Simulation summary

crystal  symmetry  method  film extinction coefficient at 365 nm  film n at 365 nm
Ca2LaRuO6  Pc, No. 7  r²SCAN with the gap of HSE06, with independent particles  0.28  2.43
Cu2Mn3O8  C2/m, No. 12  r²SCAN with the gap of HSE06, with independent particles  0.40  2.94
Cu2ZnSi  Fm-3m  r²SCAN, with independent particles  3.52  1.15
Sc3ZrO  R3m, No. 160  r²SCAN, with independent particles  2.20  2.06